We ran MACE-MPA-0 (machine-learned potential) on MgLaIrGe2 (C2) and found that its cell volume is 604.7 Å³ and its number of atoms in the cell is 30.

We ran r²SCAN on YGaAlN3 (Cm) and found that its cell volume is 307.2 Å³, its number of atoms in the cell is 24 and its volume per atom is 12.80 Å³.